First-principles data

post-perovskite Fe2O3 (0 1 1) (Cmcm, #63), terminated by O over O and O by r2SCAN+U → calculated surface gap 1.40 eV
BaAg2SnTeS3 (P1, #1), holes by r2SCAN + SOC (remark: The undoped crystal's own electrons and holes change the coefficient by 10 μV/K or more up to 10¹⁸ per cm³ at 900 K, and the second set's often at heavier doping and lower temperature too. Those values hang on the gap, and on giving electrons and holes the same relaxation time. r2SCAN usually makes a gap too narrow. HSE06 gives these bands a gap of 1.31 eV) → Seebeck coefficient (1e+18 cm⁻³ doping, 300 K) 406 μV/K, Seebeck coefficient (1e+19 cm⁻³ doping, 300 K) 215 μV/K, Seebeck coefficient (1e+20 cm⁻³ doping, 300 K) 71 μV/K
Cu2NpI6 (C2/m, #12), 237Np Mössbauer spectrum by r2SCAN+rVV10 → isomeric shift of Np referred to NpAl2 15 mm/s
HfRh3B (Pm-3m) by r2SCAN + SOC (remark: The undoped crystal's own electrons and holes change the coefficient by 10 μV/K or more up to 10²⁰ per cm³ at 300 K, up to 10²¹ at 600 K and up to 10²¹ at 900 K, and the second set's often at heavier doping and lower temperature too. Those values, of which some even have their sign reversed, hang on the gap, and on giving electrons and holes the same relaxation time. r2SCAN usually makes a gap too narrow. HSE06 gives these bands a gap of 0.11 eV) → undoped thermopower S at 300 K with relaxation time inversely proportional to the DOS -140 μV/K, undoped thermopower S at 600 K with relaxation time inversely proportional to the DOS -95 μV/K, undoped thermopower S at 900 K with relaxation time inversely proportional to the DOS -73 μV/K
Nb3V3Ru2 (C2/m, #12), (2,2) superlattice by PBEsol → enthalpy of formation -0.19 eV/atom
Ba2Zn3 (Immm, #71) by r2SCAN → atomic volume 29.8 Å³ per atom
BeIn2Se4 (I-4, #82) by r2SCAN + SOC → valence-band spin-orbit splitting Δ_SO 0.37 eV, hole-band spin splitting 0.00 meV, linear-in-k valence-band spin-splitting parameter 0.08 eV Å, energy separation of the spin-split conduction bands 0.00 meV, conduction-band spin-splitting coefficient α 0.10 eV Å
TlCdRhBr6 (P312, #149) by PET-MAD-S 1.6 (machine-learned potential) → frequency of the lowest Γ-point optical mode (negative values denote imaginary frequencies) 17.87 cm^-1
Ca2MgBi2 (Cmc21, #36) by r2SCAN+rVV10 → average Bader volume of Ca 16.1 Å3, average Bader volume of Mg 8.2 Å3, average Bader volume of Bi 57.3 Å3
Sc3Si5 (0 3 1) (Fdd2, #43), terminated by half a plane of Si over 2 Si by r2SCAN → E_vac − E_F 4.26 eV
HfP2S6 (P42/m, #84) by r2SCAN shifted to the HSE06 gap → direct absorption onset at α = 1 μm⁻¹ 3.09 eV, calculated optical absorption onset relative to E_g 0.37 eV, direct absorption onset at α = 10 μm⁻¹ 3.27 eV, optical absorption coefficient for vertical transitions at a wavelength of 589 nm 0.00 per μm, ideal solar cell efficiency η (thickness L = 0.5 μm, direct absorption) 3.1 %
LaPtSiGe (Amm2, #38) by BLYP → N(E) within ~0.4 eV of E_F 0.382 states/eV per atom